Sc2Au2Sn (P4/mbm, no. 127) | r2SCAN meta-GGA | ħω_p: 4.09 eV | r.m.s. Fermi speed: 6.25 ×10⁵ m/s | ρλ: 18.8 ×10⁻¹⁶ Ω m² | plasma frequency along the direction where it is lowest: 2.71 eV | largest principal value of ω_p: 5.96 eV | ρ_0λ along the best axis: 8.80 ×10⁻¹⁶ Ω m²
C16H8S4Se4 (P-1, no. 2) | r²SCAN+rVV10 | carbon 2p occupation number per atom: 3.1 | barycentre of the filled part of the C 2p band referenced to the valence band edge E_v: -5.56 eV | hydrogen 1s occupation number per atom: 0.7 | barycentre of the filled part of the H 1s band referenced to the valence band edge E_v: -6.60 eV | selenium 4p occupation number per atom: 3.9 | barycentre of the filled part of the Se 4p band referenced to the valence band edge E_v: -3.04 eV